According to r2SCAN+rVV10, strontium trisulfide (Aea2) has an electric field gradient V_zz at Sr of -4.55 ×10²¹ V/m², an asymmetry parameter of the electric field gradient at Sr of 0.47, a Sr quadrupolar coupling constant C_Q (absolute value) of 33.5 MHz and a highest Sr NQR frequency of 5.49 MHz.
At the DFT-r2SCAN level, Sc5Pd4Pt (P4/mmm) shows a DOS at the Fermi level (SOC included) of 0.57 per eV per atom.
According to r2SCAN + spin-orbit coupling, CB electrons in CaMg2CrN4 (Pmn2_1) has a Seebeck coefficient α for a doping density of 1e+18/cm³ at 300 K of -725 μV/K, a Seebeck coefficient α for a doping density of 1e+19/cm³ at 300 K of -526 μV/K, a Seebeck coefficient α for a doping density of 1e+20/cm³ at 300 K of -328 μV/K and a Seebeck coefficient α for a doping density of 1e+21/cm³ at 300 K of -137 μV/K.
At the DFT-r2SCAN level, PdIrO4 (I4_1md) shows a mean Bader charge on palladium atoms of 1.49 e, a mean Bader charge on iridium atoms of 1.99 e and a mean Bader charge on oxygen atoms of -0.87 e.
According to DFT-r2SCAN, Al2CS (R-3m) has a ρ of 2.56 g/cm³, a signed distance to the hull of all other phases (positive above) of -31 meV atom⁻¹ and a cohesive energy of 5.16 eV/atom.
According to r2SCAN+rVV10 shifted to the HSE06 gap, CuGa2(SeO3)4 (P2_1/c) has a static refractive index n(0) of 1.82, a high-frequency dielectric constant of 3.32, a 589 nm refractive index of 1.85, a birefringence Δn at long wavelengths of 0.033, a birefringence at 589 nm of 0.037 and a V-number of 44.
At the DFT-r2SCAN level, CuVF6 (P-1) shows a per-atom electron population of the occupied Cu(3d) states of 9.1, a DOS-weighted average of E − E_VBM over occupied Cu 3d states of -2.34 eV, a per-atom electron population of the occupied V(3d) states of 2.7, a DOS-weighted average of E − E_VBM over occupied V 3d states of -4.38 eV, a per-atom electron population of the occupied F(2p) states of 5.6 and a DOS-weighted average of E − E_VBM over occupied F 2p states of -4.77 eV.
According to TASK, La2ScAlO6 (R-3) has a median optical transition energy of 9.993 eV.